Within r2SCAN+rVV10, K3Ge2I7 (space group No. 139) is found to have a band centre from the valence band top (filled shells, I 5p) of -2.41 eV.
Within r2SCAN, Ba2PbAs2O6 (space group No. 166) is found to have an electron mass (in the ab plane) of 1.3 m_e and an electron mass (along c) of 0.79 m_e.